First-principles data

- tetragonal Ca₂RuZnN (P4/mmm, no. 123): DFT (r2SCAN) energy above hull 86 meV/atom, cohesive energy 3.84 eV/atom, states at Fermi level 0.44 per eV per atom, unenhanced Sommerfeld coefficient 5.25 mJ/(mol K²), density 4.62 g/cm³
- cubic V₃Ni₂SiO (Fd3̄m, no. 227): r²SCAN, harmonic ratio of the lowest phonon gap's upper edge to its lower (1 if there is no gap) by r2SCAN 1.04, zero-point energy by r2SCAN 52.6 meV per atom, vibrational entropy at 298 K by r2SCAN 149.1 J/(mol K), harmonic heat capacity per volume at 298 K by r2SCAN 3.2 MJ/(m³·K)
- orthorhombic LaCu₃Zn₂ (Cmcm, no. 63): DFT (r2SCAN) energy above hull 14 meV/atom, cohesive energy 3.33 eV/atom, states at Fermi level 0.37 per eV per atom, unenhanced Sommerfeld coefficient 5.28 mJ/(mol K²), density 7.57 g/cm³
- Ba2SrRuO5 (Immm): PBEsol+DMFT electronic heat capacity coefficient γ 56.466 mJ/(mol K²)